[r²SCAN+U+rVV10] C9H10CoO9 in P-1: hole mass within layers = 16 m_e, hole density of states mass = 8.8 m_e, effective density of valence states at 300 K = 6.6e+20 per cm³, distance to the next valence band of its spin = 0.28 eV, distance to the valence top of the other spin = 0.29 eV
[r²SCAN+U] tetragonal CdNpMoO6 (cadmium neptunium molybdenum oxide) in P42nm, #102: energy above hull = 201 meV/atom, density = 7.60 g/cm³
[r²SCAN] hexagonal Hf5GaSb3 (hafnium gallium antimonide) in P63/mcm, #193, Pb_Sb, 1 of 12 replaced: lattice constant a = 8.593 Å, lattice constant c = 5.770 Å, mean distance from the doped site to its 13 nearest neighbours = 3.190 Å, change in volume per atom = 0.403 %
[r²SCAN] tetragonal Sc-Mg-Cu compound Sc2MgCu in P4/mmm, #123 (remark: metallic, and in good metals electrons carry most of the heat): electronic thermal conductivity by Wiedemann Franz at 300 K (PBEsol) = 18 W/(m K), bulk over shear modulus = 1.78, longitudinal sound speed = 5.54 km/s, transverse sound speed = 3.14 km/s, mean sound speed = 3.49 km/s, Debye temperature = 381 K, minimum lattice thermal conductivity = 0.88 W/(m K)
[MACE-MPA-0 (machine-learned potential)] WCu3Ni4 in I4/mmm: elastic constant C44 = 110.7 GPa, Poisson's ratio (Hill average) = 0.306, longitudinal speed of sound in a polycrystal = 5.101 km/s, transverse speed of sound in a polycrystal = 2.696 km/s, elastic Debye temperature = 392.4 K
[r²SCAN] tetragonal Sc-Rh-In compound Sc2RhIn8 in P4/mmm, #123: resistivity times mean free path along worst axis = 27.0 ×10⁻¹⁶ Ω m²
[r²SCAN] orthorhombic V-Ru-Cu-Au compound VRuCuAu in Pmmm, #47 (remark: doubtful; without LO-TO splitting): top optical phonon = 234 cm⁻¹
[r²SCAN] monoclinic BaRh2Si9 (barium rhodium silicide) in C2/c, #15, (010) surface, terminated by a half layer of Si over Ba: outer atoms move out from slab middle (Si) = -0.07 Å
[r²SCAN+rVV10] tetragonal Cs2Cu2TiSe4 (cesium copper titanium selenide) in P42/mcm, #132: electrons per atom (filled shells, Se 4p) = 4.9, band centre from the valence band top (filled shells, Se 4p) = -2.67 eV
[r²SCAN] SrAl2O4 in Ama2: calculated non-polar reference's band gap = 2.68 eV
[r²SCAN+rVV10] monoclinic Bi2AuSe2 (bismuth gold selenide) in P21/m, #11: mean Bader charge (Bi) = 0.96 e, mean Bader charge (Au) = -0.43 e, mean Bader charge (Se) = -0.74 e
[HSE06] tetragonal MgCdZn2O4 (magnesium cadmium zinc oxide) in I-42m, #121, (110) surface, terminated by MgCdO2 over O, from the bulk band edges: surface ionization energy = 6.10 eV
[r²SCAN] trigonal ZrNbHgC (zirconium niobium mercury carbide) in P-3m1, #164: energy of formation = -0.55 eV per atom
[r²SCAN] tetragonal Ti-Fe-Rh-Pt compound TiFeRhPt in I-4m2, #119: bulk modulus = 212 GPa
[r²SCAN+rVV10 with HSE06 band edges] hexagonal La (0001) contact on trigonal CaMg2Bi2 (0001) (remark: this method failed a lab check: a barrier's change between two metals on one substrate): electron barrier = 0.406 eV
[r²SCAN] ScPt2Si in Cmcm: bulk modulus = 189 GPa
[r²SCAN] Pd2Pt3Ag in P4/mmm: states at the Fermi level = 1.13 per eV per atom
[r²SCAN] K3Ag2F7 in Ccce: nearest neighbours (Ag–F) = 2.14 Å, nearest neighbours (K–F) = 2.55 Å
[r²SCAN+U] monoclinic Ba2ClF7Ni2 in P21/m, #11, evaluated at temperature T = 300 K: lattice thermal conductivity = 1.7 W/(m K), isotopically pure lattice thermal conductivity = 1.7 W/(m K), lattice thermal conductivity in 100 nm grains = 1.4 W/(m K), lattice thermal diffusivity = 0.70 mm²/s, isochoric heat capacity = 2.38 MJ/(m³ K), heat capacity weighted anharmonic linewidth percent of frequency = 4.8
[r²SCAN] tetragonal LaIr2Ge2 (lanthanum iridium germanide) in I4/mmm, #139: energy of formation = -0.86 eV per atom
[r²SCAN] tetragonal Co2FeGa2Ir2Zn in P4mm, #99: net moment = 0.65 μB per atom
[r²SCAN] trigonal La2Au2SnGe (lanthanum gold tin germanide) in P3m1, #156: states at the Fermi level per eV per atom of its element (Ge 4p) = 0.070
[r²SCAN] Er10Ru10C19 in Cm (remark: 4f levels left out): calculated band gap = 0.00 eV
[HSE06] MgGaAlS4 in Imma: electronic permittivity = 5.79, refractive index = 2.41, birefringence = 0.033, reflectance below the gap = 0.170, electronic polarisability = 19.3 Å³ per formula unit
[r²SCAN] rhombohedral AgBi2RuO6 (silver bismuth ruthenium oxide) in R3, #146, evaluated at temperature T = 300 K: frequency below which heat is carried (50%) = 32 cm-1, frequency below which heat is carried (90%) = 222 cm-1
[r²SCAN shifted to the HSE06 gap] orthorhombic CaSnN2 (calcium tin nitride) in Pna21, #33: calculated onset above band gap = 0.05 eV, onset of direct absorption at 10 per μm = 3.33 eV, direct absorption at 589 nm = 0.00 per μm, efficiency of an ideal solar cell 0.5 μm thick by direct absorption = 11.4 %
[r²SCAN] trigonal B12EuH12 in P31c, #159: site moments (Eu) = 6.79 μB
[r²SCAN+rVV10] orthorhombic Ca4S2Sb in Cmcm, #63: quadrupole coupling size (S) = 2.65 MHz, highest NQR line (S) = 1.34 MHz
[HSE06] amorphous InGaZnO4, Sn on Zn's site, mean over sites (remark: this method missed its lab check; a learned potential made the glass; only 1 of 6 sites gave a value): vertical level above valence band (charge +1 to +2) = 1.26 eV, vertical level below conduction band (charge +1 to +2) = 1.25 eV
[HSE06] gamma-boron: electronic permittivity = 10.1, refractive index = 3.19, birefringence = 0.741, reflectance below the gap = 0.273, electronic polarisability = 1.25 Å³ per formula unit [experiment: B (beta-rhombohedral, R-3m): electronic permittivity = 8.4 (polycrystal, short-wavelength side of the 21 um absorption band); B (phase not stated): refractive index = 3.1 (at 2000 nm, crystalline)]
[r²SCAN] rhombohedral Pt-In compound Pt3In4 in R-3m, #166, (0001) surface: surface energy = 0.68 J/m²
[r²SCAN+rVV10] Rb4Ce3TbS8 in R-3m: energy above hull = 4 meV/atom, density = 4.21 g/cm³, net moment without the 4f moments of Tb = 0.00 μB per formula unit